{"compound": "Zr3Al2", "space_group": "P42/mnm", "system": "spin-orbit: if heavy", "method": "anisotropic Eliashberg theory in r²SCAN", "anisotropic Eliashberg Tc with the r2SCAN functional (incl. SOC correction, if any) [K]": 9.3}
{"compound": "Pd4S", "space_group": "P-421c", "method": "anisotropic Eliashberg theory in r²SCAN", "anisotropic Eliashberg Tc with the r2SCAN functional (incl. SOC correction, if any) [K]": 0.1}